Formula	Space group	Case	Functional	Remark	Result
Cd3LaAs3	P63/mmc, No. 194	-	r²SCAN+rVV10	-	enthalpy of formation -0.7 eV/atom
CdY2SiO6	R-3	-	SevenNet-l3i5 (machine-learned potential)	-	lowest q = 0 optical phonon frequency ν_opt (minus sign if imaginary) 119.5 cm^-1
amorphous AlBO3 on 4H-SiC	-	-	r2SCAN	a learned potential made the glass	dielectric layer mass density 2.265 g/cm3; insulator ε∞ 2.307
Pt3Sb	Cmmm	-	r2SCAN	-	real dielectric function ε1(633 nm) 11; absorptive part ε2 of the complex permittivity for 633 nm light 32
ZnCu2Ca2O2S2	I4/mmm, No. 139	+3% biaxial strain in the (100) plane, other dimensions held	PBEsol	-	harmonic mean of the directional hole effective masses 0.706 m_e; elastic strain energy 14.96 meV atom⁻¹; average of the two in-plane principal stresses (tension taken as positive) 5.417 GPa
WRh3/GaAs(001)	-	-	r²SCAN with HSE06 band edges	this method failed its lab check	barrier height ΦBn 0.66 eV; barrier height ΦBp 0.56 eV
Bi2La6Te3S	C2/m, No. 12	-	r²SCAN+rVV10	-	centroid of the occupied Bi 6p PDOS (EF = 0) -2.35 eV; 5s orbital population per Te atom (occupied states) 1.6; centroid of the occupied Te 5s PDOS (EF = 0) -12.06 eV; 5p orbital population per Te atom (occupied states) 4.4; centroid of the occupied Te 5p PDOS (EF = 0) -3.81 eV; 3p orbital population per S atom (occupied states) 4.5
IrIn6O12	R-3, No. 148	temperature: 300	Boltzmann equation in the hybrid HSE06	without scattering by spins	mean phonon thermal conductivity at 300 K from Boltzmann transport with the HSE06 hybrid functional 3.59 W/(m·K); lowest principal lattice thermal conductivity (LTC) at 300 K from an HSE06 phonon BTE calculation 3.20 W/(m·K); HSE06 Boltzmann-transport lattice thermal conductivity anisotropy (highest/lowest direction) at 300 K 1.37
ordered zinc-blende SiGe	-	Au_i diffusion, -1 charge state	HSE06	-	3D migration barrier 0.87 eV
Cr5S8	C2/m, No. 12	-	r2SCAN	the magnetic order is undecided	max. atomic moment 2.60 μ_B; magnetization 0.41 T; magnitude of the spin polarization at the Fermi level 99 %; energy of the lowest non-ferromagnetic order relative to the ferromagnetic state 0.0 meV per magnetic atom
LaAg3Al2	P6/mmm	(0001) surface, ending in 3 Ag over LaAl2 and, on the other side, ending in LaAl2 over 3 Ag	r2SCAN	-	average surface energy of the two slab faces 1.14 J/m^2; isotropic part of the mean tensile surface stress 1.4 N/m
CrFe2PtN	P4/mmm	-	r2SCAN	-	Vzz(Cr) -6.11 ×10²¹ V/m²; quadrupole asymmetry parameter for chromium 0.00; Cr NQCC (absolute value) 22.2 MHz; highest Cr NQR frequency 11.1 MHz; Vzz(Fe) -6.76 ×10²¹ V/m²; quadrupole asymmetry parameter for iron 0.97
CoWP2 (0001)	P63/mmc, No. 194	terminated by half a layer of Co, with P beneath	r2SCAN	-	surface energy σ 2.5 J/m^2
TiMoB	Cmcm	-	r2SCAN	-	imaginary dielectric function ε2 (interband only) at 3 eV 19; imaginary dielectric function ε2 (interband only) at 5 eV 15
Pb2NiPaS5	Cmc21	-	r2SCAN	-	magnitude of the Ni spin magnetic moment with spin-orbit coupling 0.82 μ_B
ZrSi2O6	C2/c, No. 15	-	r2SCAN	-	lattice thermal conductivity κa at 300 K from r2SCAN BTE calculations 8.07 W/(m·K); b-axis κl at T = 300 K obtained by solving the BTE with the r²SCAN functional 8.11 W/(m·K); κL,c(300 K) from DFT (r2SCAN) + phonon BTE 12.19 W/(m·K); cutoff MFP giving half of the total lattice thermal conductivity at 300 K by the BTE with the r2SCAN meta-GGA 41.1 nm; average lattice thermal conductivity κL at 300 K without isotope scattering (Boltzmann transport equation, r2SCAN) 9.31 W/(m·K); r2SCAN BTE 4ph share of heat-carrying phonon scattering at T = 300 K 14.0 %
In4PdCe	Cmcm, No. 63	-	r2SCAN	-	enthalpy of formation -0.6 eV/atom
Sn4CuPd	I4/mcm, No. 140	119Sn Mössbauer spectroscopy	r2SCAN	-	δ(Sn) relative to CaSnO3 or SnO2 2.43 mm/s; quadrupolar splitting for Sn 0.25 mm/s; Vzz(Sn) -2.68 ×10²¹ V/m²; quadrupole asymmetry parameter for tin 0.93
fcc lanthanum metal	-	-	r2SCAN	-	enthalpy of formation 0.0 eV/atom
TaFeNi2O6	R3, No. 146	-	r²SCAN+U	-	magnitude of the Ni spin magnetic moment with spin-orbit coupling 1.67 μ_B; magnitude of the Fe spin magnetic moment with spin-orbit coupling 3.93 μ_B
AgAuZnAl	F-43m	-	r2SCAN	-	free-carrier plasma energy without interband screening 8.34 eV; energy of the lowest plasmon mode 11.84 eV; plasmonic quality factor −ε1/ε2 at 633 nm 0.39; opaque-surface solar absorptance α_sol 27 %; daylight transmission at 10 nm thickness 17 %; average interband contribution to Im(ε) in the 800–2500 nm range 8.9
4H-SiC with a Ge0.8Mg0.2O1.8 overlayer	-	-	r²SCAN with hybrid band edges	a learned potential made the glass	hole injection barrier 3.214 eV
LiNbO3-type magnesium metastannate	-	holes	r²SCAN+SOC	-	S at carrier concentration 1e+18 cm⁻³ and T = 300 K 764 uV/K; S at carrier concentration 1e+19 cm⁻³ and T = 300 K 565 uV/K; S at carrier concentration 1e+20 cm⁻³ and T = 300 K 368 uV/K; S at carrier concentration 1e+21 cm⁻³ and T = 300 K 182 uV/K
CaKAs (100)	P4/nmm, No. 129	5.1 Å film	HSE06	-	surface energy σ 0.4 J/m^2
Mg3Si2O9H4	P31m, No. 157	-	r²SCAN+rVV10	-	average partial charge on magnesium by Bader partitioning 1.76 e; average partial charge on hydrogen by Bader partitioning 0.58 e; average partial charge on silicon by Bader partitioning 3.33 e; average partial charge on oxygen by Bader partitioning -1.59 e
Co(0001) (P63/mmc) with an AuSn4(001) (Ccce) overlayer	-	-	r²SCAN+rVV10	-	work of separation W_sep 2.30 J/m^2; minimum interfacial distance 2.57 Å; Φ(film) − Φ(substrate) -0.690 eV
NiSi2	Fm-3m	dilute Mg solute	r2SCAN	it replaces Si; with a chemical potential of -0.1 eV for the replaced atom	heat of solution with respect to the pure elemental solute -0.64 eV
κ-carbide AlCo3C	-	-	r2SCAN	metallic, and in good metals electrons carry most of the heat	bulk-to-shear modulus ratio 1.83; longitudinal wave speed cL 7.45 km s⁻¹; speed of sound (transverse waves) 4.19 km s⁻¹; average sound velocity 4.66 km s⁻¹; Debye temp. 638 K; minimal lattice thermal conductivity (k_min) 1.9 W/(m·K)
Zn3CdS2Se2	Amm2, No. 38	-	r2SCAN	-	effective mass of electrons 0.15 m_e
CmVO4	I41/amd, No. 141	-	HSE06	-	calculated electronic band gap 4.2 eV
ZnBaSi	P63/mmc, No. 194	-	r2SCAN	-	percent change in lattice parameter a per 1% change in volume 0.31; percentage change in lattice constant c for a volume change of 1% 0.38
C16H14N2O	P-1, No. 2	-	r²SCAN+rVV10	-	average atomic basin volume of carbon from Bader analysis 10.1 Å3; average atomic basin volume of hydrogen from Bader analysis 6.4 Å3; average atomic basin volume of oxygen from Bader analysis 18.0 Å3; average atomic basin volume of nitrogen from Bader analysis 11.9 Å3